Computed values

| crystal | symmetry | theory | remark | result |
|---|---|---|---|---|
| Zn5NiS5 | I-4 | HSE06 | - | unit cell volume (Z = 2) 403.3 Å³ |
| GeC3O8 | C2 | r²SCAN | - | volume of the unit cell (24 atoms) 211.8 Å³ |
| SrCaCoAl | Cm | HSE12 | - | unit cell volume (Z = 2) 234.2 Å³ |
| SiGe3O8 | C2 | PET-OMAD-S (machine-learned potential) | - | volume of the conventional unit cell 352.6 Å³; number of formula units Z 2 |
| Ti3Pd2In3 | Immm | r²SCAN | - | volume of the conventional unit cell (16 atoms) 286.7 Å³ |
| HfNb2N | P4/nmm | OFR2 | - | conventional cell volume (Z = 2) 118.4 Å³; volume per atom 14.81 Å³ |
| VRh | P2/m | PET-OMat-S (machine-learned potential) | - | volume of the unit cell 82.08 Å³; number of atoms in the cell 6 |
| BeCdSeTe | P-4m2 | LDA | - | unit-cell volume 191.2 Å³; number of formula units Z 2 |
| In3GaO6 | R3 | r²SCAN | - | conventional cell volume (hexagonal axes) 356.7 Å³; number of atoms in the cell 30 |
| KTlSn2Br6 | R3 | HSE06 | - | volume of the unit cell (hexagonal axes, 30 atoms) 1216 Å³ |
| Ba3MgZn2Cu6 | C2/m | r²SCAN | - | unit-cell volume 554.5 Å³; number of formula units Z 2 |
| PbSrNF | R3m | PBEsol | doubtful | conventional cell volume (hexagonal axes, Z = 3) 238.7 Å³ |